Simulation summary

BaScAgSe3 in P21/m
functional: GGA-PBEsol
unit cell volume (Z = 2): 298.8 Å³

In3BN4 in P3m1
functional: r²SCAN
cell volume: 106.3 Å³
number of atoms in the cell: 8

RbNa₃Cu₂As₂ in Pm, no. 6
functional: r²SCAN
cell volume (8 atoms): 188.3 Å³
volume per atom: 23.54 Å³

PdCrSe₃ in R-3, no. 148
functional: r2SCAN+rVV10
unit-cell volume (hexagonal axes): 608.7 Å³
number of formula units Z: 6

Ti3TaNb2GeSi2 in Ima2
functional: r²SCAN
unit cell volume (Z = 4): 575.7 Å³

EuIn₂As₂ in P6₃/mmc, no. 194
functional: r2SCAN+rVV10
unit cell volume (Z = 2): 273.5 Å³
volume per atom: 27.35 Å³

ordered In₀.₅Ga₀.₅Te in P-6m2, no. 187
functional: PBE+D3(BJ)
unit cell volume (8 atoms): 259.2 Å³

FrPdH in Cmcm
functional: optB88-vdW
unit cell volume (12 atoms): 327.0 Å³

In₅PAsSb₃ in R3m, no. 160
functional: PET-OMat-S (machine-learned potential)
unit cell volume (hexagonal axes): 992.6 Å³
number of formula units Z: 3

NaCd₂₆Se₂₆At in F-43m, no. 216
functional: HSE
cell volume V (Z = 4): 6376 Å³

Cs₂TlIBr₂ in P-3m1, no. 164
functional: r²SCAN
unit cell volume: 284.4 Å³
number of atoms in the cell: 6
volume per atom: 47.40 Å³

HfTaGa in Fmmm, no. 69
functional: r²SCAN
unit cell volume: 430.8 Å³
number of formula units Z: 8

AgBS₂ in Pmc2₁, no. 26
functional: optB88-vdW
volume of the unit cell (Z = 2): 158.6 Å³

Sc₂TiAl in Cmcm, no. 63
functional: r²SCAN
cell volume V: 323.2 Å³
number of formula units Z: 4
volume per atom: 20.20 Å³

Hf2ZnN in R-3m
functional: r²SCAN
volume of the conventional unit cell (hexagonal axes): 184.6 Å³
number of formula units Z: 3
volume per atom: 15.38 Å³

BaGa2O4 in P63
functional: r²SCAN
unit-cell volume: 878.6 Å³
number of atoms in the cell: 56
volume per atom: 15.69 Å³

Ca₂P₂O₇ in C2/m, no. 12
functional: HSE
cell volume V (22 atoms): 289.0 Å³

W₂Ti₂GeSi₇ in P4mm, no. 99
functional: SOGGA11
unit cell volume: 176.5 Å³
number of formula units Z: 1
volume per atom: 14.71 Å³

Mg₄Hg₂Se₂TeS₃ in C2, no. 5
functional: SevenNet-0 (machine-learned potential)
unit-cell volume (Z = 2): 654.4 Å³

A15 V₃As
functional: PET-OMat-S (machine-learned potential)
volume of the unit cell (Z = 2): 105.9 Å³

Pd4GeSi in P-6
functional: MACE-MPA-0 (machine-learned potential)
unit cell volume (18 atoms): 268.8 Å³

Cs2TiCl6 in Fm-3m
functional: r²SCAN
volume of the unit cell: 1106 Å³
number of atoms in the cell: 36

Li₂N₃ in Pm-3, no. 200
functional: r²SCAN
unit-cell volume (10 atoms): 120.3 Å³

Sc₂InC in R-3m, no. 166
functional: r²SCAN
unit cell volume (hexagonal axes, Z = 3): 222.4 Å³

Mn3Hf2N5 in R-3m
functional: r²SCAN
unit cell volume (hexagonal axes, 30 atoms): 332.4 Å³
volume per atom: 11.08 Å³

Ag₂ZnTiS₃Te in Cm, no. 8
functional: GGA-PBEsol
cell volume: 363.3 Å³
number of atoms in the cell: 16

BeAl₂O₄ in P-4, no. 81
functional: GGA-PBE
conventional cell volume (7 atoms): 59.64 Å³
volume per atom: 8.520 Å³

FeSbAs in Pmn2₁, no. 31
functional: GGA-PBEsol
volume of the conventional unit cell: 102.0 Å³
number of formula units Z: 2
volume per atom: 16.99 Å³

BaCo₂Ga₅ in Immm, no. 71
functional: r²SCAN
conventional cell volume: 298.0 Å³
number of atoms in the cell: 16

MgMnTe₂ in P-4m2, no. 115
functional: HSE
conventional cell volume: 132.2 Å³
number of atoms in the cell: 4

MgAgGaSe₂S in P1, no. 1
functional: HSE
cell volume V (Z = 2): 293.2 Å³

CaC₂ in I4/mmm, no. 139
functional: HSEsol
unit-cell volume (Z = 2): 93.18 Å³
volume per atom: 15.53 Å³